Computed values

* MgRhSi in Pnma: r2SCAN total magnetic moment 0.00 μB/formula unit
* AcPd2B in Cmcm, #63: r2SCAN net magnetic moment 0.00 μB/formula unit
* TaZrTi2O8 in P422: vdW-DF-C09 (remark: another spin order may be lower) magnetic moment 0.93 μB per formula unit
* FeMoO4Cl in P4/nmm: HSE06 magnetic moment 0.00 μB/formula unit
* PbGe2O6 in P321, #150: r2SCAN net magnetisation per formula unit 0.00 Bohr magnetons
* AlHF2 in Cc, #9: r2SCAN total moment μ_tot 0.00 μB per formula unit
* MnCu2Zn6 in C2/m, #12: r2SCAN+rVV10 (remark: not the ground state) magnetic moment 3.79 μB/formula unit
* Bi2SiO5 in Aem2, #39: r2SCAN total magnetic moment 0.00 μB per formula unit
* ZrSe in I4_1md, #109: r2SCAN+rVV10 magnetic moment 0.00 μB/formula unit
* V10Re3Fe3Sb2 in I4/mmm: r2SCAN magnetic moment 0.00 μB/formula unit
* MoGeSi in Pnma, #62: LDA magnetic moment 0.00 μB per formula unit
* YInAs2 in P3m1, #156: r2SCAN net moment per formula unit 0.00 μB
* SnSe2 in Fd-3m: r2SCAN total magnetic moment per formula unit 0.00 μB
* CaNiN in P42/mmc: PBEsol magnetic moment 0.00 μB per formula unit
* LuB2C2 in I4/mcm, #140: r2SCAN magnetic moment 0.00 μB/formula unit
* Sr3NiInO6 in P2_1/c, #14: r2SCAN+U total magnetic moment 1.00 μB per formula unit
* FeB2 in Pnma, #62: r2SCAN net magnetisation per formula unit 0.00 Bohr magnetons
* Ra2Sr(O2)3 in Immm, #71: HSE06 total spin moment 0.00 μB per formula unit
* LaSbSiO6 in P6322: HSE06 magnetic moment 0.00 μB per formula unit
* Zn2SnSbAsTe in P3m1: r2SCAN+rVV10 total magnetic moment per formula unit 0.00 μB
* Ni9GaB8 in Cmcm: r2SCAN magnetic moment per formula unit 0.00 μB
* RbCaV3O9 in P-6c2, #188: PBE+U magnetic moment 0.00 μB per formula unit
* rhombohedral KNbO3 in R3m, #160: r2SCAN total spin moment per formula unit 0.00 μB
* LaCoGeN in P4/nmm, #129: r2SCAN magnetic moment 0.00 μB per formula unit
* CoMnFe(PO4)3 in Pm: r2SCAN+U total moment μ_tot 0.50 μB per formula unit
* Ra2BaUO6 in Fm-3m, #225: r2SCAN net magnetic moment 0.00 μB/formula unit
* CdInO(OH)2F in Cm: r2SCAN+rVV10 magnetic moment 0.00 μB/formula unit
* UPtGa5 in P4/mmm, #123: LDA (remark: doubtful; other calculations of this phase find no net moment) total spin moment per formula unit 0.57 μB
* ReIr3 in P6_3/mmc, #194: r2SCAN net moment per formula unit 0.00 μB
* SrAlBO4 in I-4, #82: HSEsol net magnetic moment 0.00 μB/formula unit
* Ba5Y3Se8 in R-3m, #166: r2SCAN magnetic moment 0.00 μB per formula unit
* Zr4BN2 in C2/m: r2SCAN total magnetic moment 0.00 μB/formula unit